Calculated properties

Crystal & Symmetry & System & Theory & Remark & Result \\
\hline
CoGeRuO6 & P-31c & at 600 K & r2SCAN+U & metallic, and in good metals electrons carry most of the heat; the lattice part leaves out scattering by electrons, so may be too high & lattice thermal conductivity κ_L of an individual 100 nm crystallite along the a axis 3.5 W m-1 K-1; intragrain lattice thermal conductivity along b for a grain size of 100 nm 3.5 W m-1 K-1; phonon thermal conductivity in the c direction inside one 100 nm grain 2.6 W m-1 K-1 \\
Zr-Ru-Al compound Zr4Ru5Al & P4/mmm & - & r2SCAN meta-GGA & metallic, and in good metals electrons carry most of the heat & Pugh's ratio B/G 2.11; speed of longitudinal sound waves 5.95 km s⁻¹; transverse wave speed c_T 3.21 km s⁻¹; Debye-averaged speed of sound 3.58 km s⁻¹; Debye temperature 418 K; theoretical minimum κ_L 1.1 W m-1 K-1 \\
BiSb3S6 & P2_1/m & - & r2SCAN+rVV10 & - & minimum antimony–sulfur bond distance d_min 2.43 Å; minimum bismuth–sulfur bond distance d_min 2.77 Å \\
CdB2O4 & Pccn & - & HSE06 hybrid DFT & - & magnetic moment 0.0 μB/atom \\
Ca2GeSiN4 & I-4 & Si-site P & DD-RSH-CAM & - & (+/-) CTL above the VBM 4.30 eV; (+/-) CTL below the CBM 1.26 eV; (-/2-) CTL above the VBM 5.25 eV; (-/2-) CTL below the CBM 0.30 eV; (2-/3-) CTL above the VBM 5.42 eV; (2-/3-) CTL below the CBM 0.14 eV \\
Ba2TiSe5 (barium titanium selenide) & P2_1/c & - & r2SCAN+rVV10 & - & hole band mass in a direction inclined at 2° to [100] 1.0 mₑ; m*_h,b 1.3 mₑ; hole effective mass at 2° from the normal to the ab plane 20 mₑ \\
La-Pt compound LaPt & Cmcm & (010) surface plane, Pt-terminated, with La beneath & r2SCAN meta-GGA & - & outward relaxation of surface Pt atoms relative to the slab center -0.20 Å \\
HfTi2NiCu2Al3 & Amm2 & - & r2SCAN meta-GGA & - & energy width ΔE of the hyperbolic window 0.00 eV; mean interband ε″ (800–2500 nm) 43 \\